rock-salt InN [Fm-3m]
functional: DFT (r2SCAN)
conduction-band density-of-states effective mass: 0.091 m₀
effective density of states at the conduction band edge at 300 K: 6.9e+17 per cm³
m_h: 0.56 m₀
DOS effective mass m*_DOS (holes): 11 m₀
valence-band effective DOS at 300 K: 9.5e+20 per cm³
E(VB) − E(VB−1): 0.00 eV

KNaFe2Br8 [P-3, #147]
functional: r2SCAN+U+rVV10
conduction-band density-of-states effective mass: 21 m₀
effective density of states at the conduction band edge at 300 K: 2.3e+21 per cm³
energy of the next same-spin conduction band above the lowest conduction band: 0.00 eV
m_h: 6.1 m₀
DOS effective mass m*_DOS (holes): 6.8 m₀
valence-band effective DOS at 300 K: 4.5e+20 per cm³

K2Tl3NpS6 [C2/m, #12]
functional: r2SCAN+rVV10
conduction-band density-of-states effective mass: 31 m₀
effective density of states at the conduction band edge at 300 K: 4.2e+21 per cm³
splitting between the lowest and second-lowest conduction bands: 0.26 eV
m_h: 1.6 m₀
DOS effective mass m*_DOS (holes): 2.6 m₀
valence-band effective DOS at 300 K: 1e+20 per cm³

Cu2HfTe2Se [C2/m]
functional: DFT (r2SCAN)
conduction-band density-of-states effective mass: 0.74 m₀
effective density of states at the conduction band edge at 300 K: 1.6e+19 per cm³
splitting between the lowest and second-lowest conduction bands: 0.43 eV
m_h: 0.26 m₀
DOS effective mass m*_DOS (holes): 0.48 m₀
valence-band effective DOS at 300 K: 8.5e+18 per cm³

Cs3TcF7 [P4/mbm, #127]
functional: DFT (r2SCAN)
conduction-band density-of-states effective mass: 18 m₀
effective density of states at the conduction band edge at 300 K: 2e+21 per cm³
energy of the next same-spin conduction band above the lowest conduction band: 0.00 eV
opposite-spin CB edge relative to the overall CB minimum: 1.47 eV
DOS effective mass m*_DOS (holes): 24 m₀
valence-band effective DOS at 300 K: 3e+21 per cm³

Rb2Sr2WO6 [C2/m, #12]
functional: DFT (r2SCAN)
conduction-band density-of-states effective mass: 1.2 m₀
effective density of states at the conduction band edge at 300 K: 3.4e+19 per cm³
splitting between the lowest and second-lowest conduction bands: 0.37 eV
m_h: 4.8 m₀
DOS effective mass m*_DOS (holes): 5.6 m₀
valence-band effective DOS at 300 K: 3.4e+20 per cm³

KCuPdF6 [P2]
functional: DFT (r2SCAN)
conduction-band density-of-states effective mass: 14 m₀
effective density of states at the conduction band edge at 300 K: 1.3e+21 per cm³
energy of the next same-spin conduction band above the lowest conduction band: 0.43 eV
m_h: 20 m₀
DOS effective mass m*_DOS (holes): 12 m₀
valence-band effective DOS at 300 K: 1e+21 per cm³

AgCdBr3 [P2_1/m, #11]
functional: r2SCAN+rVV10
conduction-band density-of-states effective mass: 0.26 m₀
effective density of states at the conduction band edge at 300 K: 3.2e+18 per cm³
splitting between the lowest and second-lowest conduction bands: 1.22 eV
m_h: 4.2 m₀
DOS effective mass m*_DOS (holes): 5.9 m₀
valence-band effective DOS at 300 K: 3.6e+20 per cm³